Computed values

[r2SCAN] rhombohedral ZnRhO3 (R-3) (remark: the magnetic order is undecided): net moment = 1.0 μB/formula unit